hybrid DFT (HSE06) predicts that Ir₂Sn₂Zn in No. 12 has a volume of the conventional unit cell (Z = 2) of 180.0 Å³.
AM05 predicts that rhombohedral KNbO3 in R3m has a volume of the conventional unit cell (hexagonal axes, Z = 3) of 198.4 Å³.
DFT (LDA) predicts that Ge₂Mg₈SiSn in No. 139 has a volume of the conventional unit cell of 518.5 Å³ and a number of formula units Z of 2.
DFT (r2SCAN) predicts that C₄MoTi₃ in No. 139 has a volume of the conventional unit cell (16 atoms) of 161.7 Å³.
DFT (PBEsol) predicts that GeSi in No. 156 has a volume of the conventional unit cell of 131.2 Å³ and a number of formula units Z of 3.
DFT (r2SCAN) gives Ba₅LaPt₄ in No. 12 a volume of the conventional unit cell of 758.4 Å³ and a number of atoms in the cell of 20.
DFT (r2SCAN) gives NbSbZr in No. 62 a volume of the conventional unit cell (Z = 4) of 251.6 Å³.
LAK predicts that LiMgP in No. 62 has a volume of the conventional unit cell of 215.4 Å³ and a number of atoms in the cell of 12.
DFT (r2SCAN) gives Sc₅Si₆ in No. 65 a volume of the conventional unit cell (22 atoms) of 390.7 Å³.
hybrid DFT (HSE06) predicts that MgCdZn3Te5 in Cm has a volume of the conventional unit cell of 622.6 Å³, a number of formula units Z of 2 and a volume per atom of 31.13 Å³.
r²SCAN+U+rVV10 predicts that Tl2VBr5 in Cmcm has a volume of the conventional unit cell of 1025 Å³, a number of formula units Z of 4 and a volume per atom of 32.03 Å³.
DFT (r2SCAN) predicts that GeHf₃SiTa in No. 5 has a volume of the conventional unit cell (12 atoms) of 217.1 Å³.
r²SCAN+rVV10 gives (NH4)2Mg3(SO4)3(OH)2·2H2O in Cmc21 a volume of the conventional unit cell (Z = 4) of 1307 Å³ and a volume per atom of 8.600 Å³.
MACE-MPA-0 (machine-learned potential) gives Li₃MgPd₁₈W₂ in No. 107 a volume of the conventional unit cell of 729.8 Å³ and a number of atoms in the cell of 48.
DFT (PBEsol) gives Al₄AsNP₂ in No. 6 a volume of the conventional unit cell (Z = 1) of 143.3 Å³ and a volume per atom of 17.91 Å³.
SevenNet-0 (machine-learned potential) predicts that ordered Cs₀.₅K₁.₅S in No. 115 has a volume of the conventional unit cell of 226.2 Å³ and a number of atoms in the cell of 6.
hybrid DFT (HSE06) gives Ag₂LaSi₂Sr in No. 164 a volume of the conventional unit cell (Z = 1) of 146.8 Å³.
SevenNet-l3i5 (machine-learned potential) gives Au₃Hg₂In₃Te₈ in No. 81 a volume of the conventional unit cell of 565.1 Å³, a number of formula units Z of 1 and a volume per atom of 35.32 Å³.
DFT (PBEsol) gives LiO₄W₂ in No. 227 a volume of the conventional unit cell (Z = 8) of 571.8 Å³.
DFT (PBE) predicts that rock-salt ScC in Fm-3m has a volume of the conventional unit cell of 102.6 Å³ and a number of formula units Z of 4.
DFT (r2SCAN) predicts that AgC₂Cs in No. 123 has a volume of the conventional unit cell (Z = 1) of 121.7 Å³ and a volume per atom of 30.43 Å³.
DFT (r2SCAN) gives AlAsIn₃N₃ in No. 8 a volume of the conventional unit cell (16 atoms) of 265.9 Å³.
SevenNet-l3i5 (machine-learned potential) predicts that BCoCr in No. 69 has a volume of the conventional unit cell of 217.0 Å³ and a number of atoms in the cell of 24.
DFT (r2SCAN) predicts that Al₃Nb₅ in No. 65 has a volume of the conventional unit cell (Z = 2) of 273.6 Å³.